DFT results

Calculations on Ta2O5 in No. 65 with PET-OMat-S+D3(BJ) (machine-learned potential) yield a unit-cell volume of 196.0 Å³ and a number of atoms in the cell of 14.
Calculations on Cs4ICl3 in No. 123 with r²SCAN+rVV10 yield a unit-cell volume of 298.8 Å³, a number of formula units Z of 1 and a volume per atom of 37.35 Å³.
Calculations on Ga6O in R-3m with LDA yield a unit-cell volume (hexagonal axes, 42 atoms) of 848.5 Å³.
With rev-vdW-DF2, we obtain for BiInO3 in Pnma a unit-cell volume of 278.4 Å³ and a number of formula units Z of 4.
Calculations on Fe in No. 225 with GGA-PBEsol (remark: doubtful) yield a unit-cell volume of 40.04 Å³, a number of atoms in the cell of 4 and a volume per atom of 10.01 Å³.
With GGA-PBE, we obtain for HgMgS2 in No. 156 a unit-cell volume of 99.91 Å³, a number of formula units Z of 1 and a volume per atom of 24.98 Å³.
With r²SCAN, we obtain for Fe7TaO12 in C2/m a unit-cell volume (Z = 4) of 888.0 Å³.
With GAM, we obtain for PdCuGa2 in Fm-3m a unit-cell volume of 233.4 Å³ and a number of atoms in the cell of 16.
With r²SCAN, we obtain for NiAs-type PtPb a unit-cell volume of 89.53 Å³ and a number of atoms in the cell of 4.
Calculations on Ba2PrNbO6 in No. 14 with r²SCANh yield a unit-cell volume (20 atoms) of 319.2 Å³ and a volume per atom of 15.96 Å³.
With PBE+U, we obtain for Sb2TaVO8 in No. 2 a unit-cell volume of 343.4 Å³ and a number of atoms in the cell of 24.
Calculations on Te in No. 12 with GGA-PBE yield a unit-cell volume (6 atoms) of 199.5 Å³.
Calculations on BaAuZn2Si in No. 107 with AM05 yield a unit-cell volume of 207.4 Å³, a number of formula units Z of 2 and a volume per atom of 20.74 Å³.
Calculations on Pb2Sn2ZnS5 in R3m with MACE-MPA-0 (machine-learned potential) (remark: doubtful: it relaxed to a cell whose proportions differ from the given one's by over 8%) yield a unit-cell volume (hexagonal axes) of 763.1 Å³ and a number of formula units Z of 3.
Calculations on NaBa2O6At in No. 225 with r²SCAN yield a unit-cell volume of 611.8 Å³ and a number of formula units Z of 4.
Calculations on AuSnSb in No. 156 with r²SCAN+SOC yield a unit-cell volume of 74.57 Å³ and a number of atoms in the cell of 3.
Calculations on Li2ZnSi in No. 216 with GGA-PBEsol yield a unit-cell volume of 213.4 Å³ and a number of atoms in the cell of 16.
Calculations on ScGaAl2N4 in P4mm with SevenNet-l3i5+D3(BJ) (machine-learned potential) yield a unit-cell volume of 75.04 Å³ and a number of atoms in the cell of 8.
With AM05, we obtain for SrNiCuGa in No. 160 a unit-cell volume (hexagonal axes, 12 atoms) of 234.0 Å³.
With B3LYP, we obtain for EuIr2Si2 in No. 139 a unit-cell volume (Z = 2) of 181.3 Å³ and a volume per atom of 18.13 Å³.
Calculations on VTe2 in No. 187 with r²SCAN+rVV10 yield a unit-cell volume (9 atoms) of 242.9 Å³.
Calculations on Ti2ZnBi in No. 139 with r²SCAN yield a unit-cell volume (16 atoms) of 347.2 Å³.
Calculations on delafossite AgScO2 in No. 166 with r²SCAN yield a unit-cell volume (hexagonal axes, Z = 3) of 165.4 Å³.
With r²SCAN+rVV10, we obtain for SnAsBr in No. 156 a unit-cell volume of 85.35 Å³ and a number of atoms in the cell of 3.